[r²SCAN+D3] B2 YAg: volume of the unit cell = 46.68 Å³, number of atoms in the cell = 2, volume per atom = 23.34 Å³
[WC] TaTeF2 in P4/mmm: volume of the unit cell (Z = 1) = 87.05 Å³, volume per atom = 21.76 Å³
[r²SCANh] ZrCuGa in F-43m: volume of the unit cell (Z = 4) = 210.7 Å³
[MACE-MPA-0 (machine-learned potential)] BaPtIrGa2 in I-4m2: volume of the unit cell (10 atoms) = 214.1 Å³, volume per atom = 21.41 Å³
[DFT (LDA)] Ti2ZrSnS8 in Cm: volume of the unit cell (24 atoms) = 472.6 Å³, volume per atom = 19.69 Å³
[DFT (r2SCAN)] YLuInF7 in Amm2: volume of the unit cell (Z = 2) = 335.0 Å³
[DFT (LDA)] GeF4 in I4/mmm (remark: doubtful: it relaxed to a cell whose proportions differ from the given one's by over 8%): volume of the unit cell = 108.3 Å³, number of atoms in the cell = 10
[DFT-PBE] cuprostibite (Cu2Sb): volume of the unit cell (6 atoms) = 100.1 Å³, volume per atom = 16.69 Å³
[DFT-PBE] CsInS2 in I-4: volume of the unit cell = 1318 Å³, number of formula units Z = 10
[DFT (r2SCAN)] La7Ru3 in Pnma: volume of the unit cell = 1192 Å³, number of atoms in the cell = 40, volume per atom = 29.80 Å³
[DFT (LDA)] BaSbAsO6 in P312: volume of the unit cell = 127.7 Å³, number of atoms in the cell = 9
[DFT (r2SCAN)] Zn4SSePo2 in I-42m: volume of the unit cell = 415.8 Å³, number of formula units Z = 2, volume per atom = 25.99 Å³
[hybrid DFT (HSE06)] CdMgO2 in Cmc21: volume of the unit cell (16 atoms) = 208.4 Å³
[PET-MAD-S 1.6 (machine-learned potential)] BaPbSO6 in P312: volume of the unit cell = 131.5 Å³, number of atoms in the cell = 9
[DFT-PBE] Ba3Cd2Sb4 in C2/m: volume of the unit cell (Z = 2) = 648.8 Å³
[r²SCAN+rVV10] Rb2AgVS4 in Fddd: volume of the unit cell (64 atoms) = 1756 Å³, volume per atom = 27.44 Å³